First-principles data

With r²SCAN+rVV10, we obtain for NiCo2Sn2 (space group P3m1) a volume of the conventional unit cell (Z = 1) of 75.01 Å³.
With GFN1-xTB (tight binding), we obtain for Al4P2AsSb (space group P-42m) a unit-cell volume of 177.7 Å³ and a number of formula units Z of 1.
With PET-OMAD-S (machine-learned potential), we obtain for BaSr2CaSe4 (space group Cmmm) a cell volume V of 478.3 Å³, a number of formula units Z of 2 and a volume per atom of 29.90 Å³.
With r2SCAN meta-GGA, we obtain for L12 PtCu3 a volume of the unit cell (4 atoms) of 50.01 Å³.
With r2SCAN meta-GGA, we obtain for Hf2Ta3Al6 (space group Cmmm) a conventional cell volume (22 atoms) of 376.3 Å³ and a volume per atom of 17.10 Å³.
Calculations on GaAlAs2 (space group P-4m2) with GFN1-xTB (tight binding) yield a unit cell volume of 182.4 Å³, a number of formula units Z of 2 and a volume per atom of 22.80 Å³.
With rev-vdW-DF2, we obtain for cubic TiC a unit cell volume (Z = 4) of 80.55 Å³.
With r2SCAN meta-GGA, we obtain for Nb2Cr3Mo (space group R-3m) a unit-cell volume (hexagonal axes, Z = 3) of 263.2 Å³.
With r²SCAN+U, we obtain for TiV(PO4)2 (space group R3) a volume of the conventional unit cell (hexagonal axes) of 1323 Å³, a number of atoms in the cell of 108 and a volume per atom of 12.25 Å³.
With HSE06 hybrid DFT, we obtain for Hf3Zr2TaN6 (space group P3m1) a volume of the conventional unit cell of 137.6 Å³ and a number of atoms in the cell of 12.
Calculations on K2PtC2 (space group P-3m1) with DFT (PBEsol) yield a cell volume V (5 atoms) of 115.8 Å³.
Calculations on SiGe3N4 (space group Pm) with HSE06 hybrid DFT yield a unit cell volume of 112.2 Å³ and a number of formula units Z of 1.
With r2SCAN meta-GGA, we obtain for TiNbCo4 (space group P4122) (remark: doubtful) a unit cell volume (24 atoms) of 304.5 Å³.
Calculations on CaAlGe3 (space group R3m) with r2SCAN meta-GGA yield a conventional cell volume (hexagonal axes) of 349.3 Å³ and a number of atoms in the cell of 15.
Calculations on La2RhIr (space group Amm2) with r2SCAN meta-GGA yield a unit cell volume of 190.1 Å³ and a number of formula units Z of 2.
With HSE06 hybrid DFT, we obtain for Mg2GaPN4 (space group Pmn21) a unit cell volume of 175.2 Å³ and a number of atoms in the cell of 16.